First-principles data

When demicheleite-(Br) (BiSBr) is calculated with HSE06+D3, the unit cell volume (Z = 4) is 310.1 Å³.